Calculated properties

Compound  Symmetry  Functional  Result
Cd2OSe  I-42d  MACE-MPA-0 (machine-learned potential)  unit cell volume (16 atoms) 356.0 Å³
In2Ga2N3Sb  Amm2  PET-MAD-S 1.6 (machine-learned potential)  unit cell volume 275.9 Å³; number of formula units Z 2
CuIrF6  R-3  r2SCAN+rVV10  unit cell volume (hexagonal axes, Z = 3) 281.8 Å³
SnGeSi2O8  Imm2  rigid-ion Morse (force field)  unit cell volume 228.9 Å³; number of atoms in the cell 24; volume per atom 9.538 Å³
PdZn5  P-62m  BEEF-vdW  unit cell volume (6 atoms) 90.11 Å³; volume per atom 15.02 Å³
YSeI  Pmmn  r2SCAN+D3(BJ)  unit cell volume 212.1 Å³; number of formula units Z 2; volume per atom 35.35 Å³
KTaB4  P6/mmm  DFT-r2SCAN  unit cell volume (6 atoms) 68.10 Å³
NiSiP  F-43m  SOGGA11  unit cell volume 174.1 Å³; number of formula units Z 4
Ga3AlIn2N6  P31m  WC  unit cell volume 151.9 Å³; number of atoms in the cell 12; volume per atom 12.66 Å³
Ag  Fm-3m  PET-MAD-S 1.6 (machine-learned potential)  unit cell volume 69.85 Å³; number of atoms in the cell 4; volume per atom 17.46 Å³
Fe5Co6Pt  Pmmm  EAM (force field)  unit cell volume (12 atoms) 136.5 Å³
LaThW2B8  Amm2  DFT-PBEsol  unit cell volume 269.2 Å³; number of atoms in the cell 24; volume per atom 11.21 Å³
MgAg2SnS4  I222  PET-OMAD-S (machine-learned potential)  unit cell volume 351.1 Å³; number of formula units Z 2; volume per atom 21.94 Å³
LaRh3Si  Pm-3m  DFT-PBE  unit cell volume 93.00 Å³; number of formula units Z 1; volume per atom 18.60 Å³
RhPbS  P21/c  DFT-r2SCAN  unit cell volume (Z = 4) 239.4 Å³; volume per atom 19.95 Å³
D022 TaPd3  I4/mmm  PET-OMAD-S (machine-learned potential)  unit cell volume (8 atoms) 119.3 Å³; volume per atom 14.92 Å³
RuPtAl2  P4/mmm  PET-MAD-S 1.6 (machine-learned potential)  unit cell volume (Z = 1) 54.77 Å³; volume per atom 13.69 Å³
InAlO3  R32  DFT-PBEsol  unit cell volume (hexagonal axes, Z = 6) 317.7 Å³
Hf4AgN2S  P-6m2  DFT-PBEsol  unit cell volume (8 atoms) 118.7 Å³
PdSnSe  P213  DFT-PBE  unit cell volume 259.6 Å³; number of atoms in the cell 12
HfZrO4  Pc  MACE-MPA-0 (machine-learned potential)  unit cell volume (12 atoms) 144.4 Å³
Ti2CO  R-3m  DFT-r2SCAN  unit cell volume (hexagonal axes, 12 atoms) 119.9 Å³
TiTaSi4  Amm2  DFT-PBE  unit cell volume (12 atoms) 176.1 Å³; volume per atom 14.68 Å³
NaNdSe2  R-3m  DFT-PBEsol  unit cell volume (hexagonal axes, 12 atoms) 315.5 Å³